| Formula | Space group | Functional | Result |
|---|---|---|---|
| orthorhombic Ba | Fddd | r2SCAN | 5p orbital population per Ba atom (occupied states) 6.0; occupied Ba 5p band center relative to the Fermi level -14.75 eV |
| InGa4 | Fmmm | r2SCAN | 5s orbital population per In atom (occupied states) 1.2; occupied In 5s band center relative to the Fermi level -4.59 eV; 5p orbital population per In atom (occupied states) 1.7; occupied In 5p band center relative to the Fermi level -4.13 eV; 4s orbital population per Ga atom (occupied states) 1.3; occupied Ga 4s band center relative to the Fermi level -5.19 eV |
| orthorhombic K₂BaHgSb₂ | Pmc2₁ | r2SCAN+rVV10 | 3p orbital population per K atom (occupied states) 6.0; potassium 3p band centre (filled states only, valence band top at zero) -15.04 eV; 5p orbital population per Ba atom (occupied states) 6.0; barium 5p band centre (filled states only, valence band top at zero) -13.42 eV; 5d orbital population per Hg atom (occupied states) 10; mercury 5d band centre (filled states only, valence band top at zero) -7.01 eV |
| tetragonal Cu₄CrS₄ | I4̄2m | r2SCAN | 3d orbital population per Cu atom (occupied states) 9.7; occupied Cu 3d band center relative to the Fermi level -2.65 eV; 3d orbital population per Cr atom (occupied states) 5.0; occupied Cr 3d band center relative to the Fermi level -2.87 eV; 3p orbital population per S atom (occupied states) 4.8; occupied S 3p band center relative to the Fermi level -4.61 eV |
| monoclinic Y₂RhSnSi | C2/m | r2SCAN | 5p orbital population per Sn atom (occupied states) 3.0; occupied Sn 5p band center relative to the Fermi level -2.41 eV; 3p orbital population per Si atom (occupied states) 2.8; occupied Si 3p band center relative to the Fermi level -3.28 eV |
| Tl2CeU2S6 | C2/m | r2SCAN+rVV10 | 6d orbital population per U atom (occupied states) 2.2; 5f orbital population per U atom (occupied states) 3.0; occupied U 5f band center relative to the Fermi level -0.91 eV; 3p orbital population per S atom (occupied states) 4.5; occupied S 3p band center relative to the Fermi level -3.50 eV |
| triclinic Ag₂GeAsSe₄ | P1 | r2SCAN | 4d orbital population per Ag atom (occupied states) 9.8; occupied Ag 4d band center relative to the Fermi level -3.80 eV; 4s orbital population per Ge atom (occupied states) 1.8; occupied Ge 4s band center relative to the Fermi level -7.16 eV; 4p orbital population per Ge atom (occupied states) 2.1; 4s orbital population per As atom (occupied states) 1.9 |
| tetragonal Tl₂Ni₂O₅ | P4/mmm | r2SCAN+U | 6s orbital population per Tl atom (occupied states) 1.2; occupied Tl 6s band center relative to the Fermi level -4.58 eV; 6p orbital population per Tl atom (occupied states) 0.7; occupied Tl 6p band center relative to the Fermi level -3.65 eV; 3d orbital population per Ni atom (occupied states) 8.1; occupied Ni 3d band center relative to the Fermi level -3.47 eV |